[r2SCAN] W5CrIr6 (Immm): states at Fermi level with spin-orbit coupling = 0.47 per eV per atom, cohesive energy with spin-orbit coupling = 6.91 eV/atom
[r²SCAN + SOC] Ca3Ti2O7 (I4/mmm), positive charge carriers (holes): highest power factor over relaxation time (300 K) = 9.4 ×10¹⁰ W/(m K² s), highest power factor over relaxation time (600 K) = 24 ×10¹⁰ W/(m K² s), highest power factor over relaxation time (900 K) = 38 ×10¹⁰ W/(m K² s)
[r²SCAN shifted to the HSE06 gap] RbLuMo2O8 (P-3m1): onset of direct absorption at 1 per μm = 5.61 eV, computed onset above band gap = 0.05 eV, onset of direct absorption at 10 per μm = 5.69 eV, direct absorption at 589 nm = 0.00 per μm, efficiency of an ideal solar cell 0.5 μm thick by direct absorption = 0.0 %
[HSE06+D3] Bi4As2S3 (P-3m1): computed band gap = 0.89 eV
[HSE06] BaEr4Si5O17 (P21/m) (remark: 4f levels left out): computed least direct gap = 6.67 eV
[r2SCAN] ScZr2 (P6/mmm): unscreened plasma energy of free electrons = 3.92 eV, least unscreened plasma energy over polarisations = 3.45 eV, lowest plasmon = 8.38 eV, sunlight absorbed by an opaque piece = 42 %, daylight through a 10 nm film = 17 %, width of hyperbolic range = 0.00 eV
[r2SCAN] Eu3Ir4Ge4 (I-43m): field gradient Vzz (Eu) = -31.9 ×10²¹ V/m², field gradient's asymmetry (Eu) = 0.00, quadrupole coupling size (Eu) = 696 MHz, highest NQR line (Eu) = 209 MHz, field gradient Vzz (Ge) = -12.0 ×10²¹ V/m², field gradient's asymmetry (Ge) = 0.00
[HSE06] YbPd(CO3)2 (P-1): computed least direct gap = 0.96 eV
[r2SCAN] Sc4MgCuGa2 (R-3m): shear modulus = 47.5 GPa, Young's modulus = 119 GPa, Poisson ratio = 0.25, density = 4.45 g/cm³, hydrostatic bulk modulus = 79.5 GPa, universal anisotropy index = 0.82
[r2SCAN] SrCu5Al7 (Imm2): colour CIELAB (L*) = 83, colour CIELAB (a*) = 1, colour CIELAB (b*) = -2, colour CIELAB (C*) = 2
[r²SCAN with HSE06 band edges] BaCuSi2P3 (P21/m), C_P, Wyckoff position 2e (0.91, 0.25, 0.37), at the chemical potential limit most favorable to the defect: formation energy with Fermi level in mid gap = 2.38 eV
[r2SCAN] Hf3TaO(2 1 1) slab (Pm-3m): surface energy = 2.22 J/m²
[r2SCAN] ScFeNi2C (P4/mmm): reflectance (450 nm) = 40 %, reflectance (550 nm) = 45 %, reflectance (633 nm) = 48 %, reflectance (650 nm) = 49 %
[r²SCAN+rVV10] K4Pu3ZrTe8 (R-3m): computed band gap with spin-orbit coupling = 0.00 eV
[PBEsol+DMFT at 600 K with a fixed double counting] LiMn2O3 (P-1), double counting: fixed, bands: pbesol, kelvin: 600: magnetic ions' share of the states at the poorer edge of the gap by DMFT, taken as 0 if there is no gap or a wide band sets it = 19 %
[HISS] Sr5Ag (P4/mmm): volume = 48.5 Å³ per atom
[HSE06] sodium monophosphide (NaP) (P212121), Se_P, 4a (0.15, 0.18, 0.12) (remark: further charges may be stable): transition level above valence band (+1/0) = 0.76 eV, transition level below conduction band (+1/0) = 0.79 eV, transition level above valence band (0/-1) = 1.05 eV, transition level below conduction band (0/-1) = 0.50 eV, transition level above valence band (-1/-3) = 1.47 eV, transition level below conduction band (-1/-3) = 0.08 eV
[r2SCAN] LiInSe2 (Pmc21): formation energy = -1.05 eV per atom
[r²SCAN+rVV10] C10H7ClN2 (P21/c): energy above hull = 293 meV/atom, cohesive energy = 5.21 eV/atom, density = 1.47 g/cm³
[r²SCAN with HSE06 band edges] Pr2MoB2O9 (P-1), Va_B, site multiplicity 2, Wyckoff letter i, coordinates 0.24, 0.75, 0.84 (remark: further charges may be stable; 4f levels left out): transition level above valence band (+2/+1) = 0.83 eV, transition level below conduction band (+2/+1) = 3.91 eV, transition level above valence band (+1/-1) = 1.79 eV, transition level below conduction band (+1/-1) = 2.94 eV, transition level above valence band (-1/-3) = 3.13 eV, transition level below conduction band (-1/-3) = 1.61 eV
[r2SCAN] MgCu5In7 (Imm2): width of hyperbolic range = 0.00 eV, mean interband ε2 from 800 to 2500 nm = 89
[r²SCAN+rVV10] K4Tm3ScSe8 (R-3m): energy above hull = 4 meV/atom, density = 5.12 g/cm³
[r²SCAN+rVV10] BaSn2I6 (R-3m): energy above hull = 62 meV/atom, cohesive energy = 2.97 eV/atom, density = 4.77 g/cm³, formation energy with spin-orbit coupling = -0.966 eV/atom
[r²SCAN+U] Ta2V0.25Mg0.75O6 (P42/mnm), chemically disordered alloy: mixing energy = 0.1 meV/atom, interaction parameter = 0.005 eV per shared site, density = 7.88 g/cm³, volume above Vegard's law = 0.0 %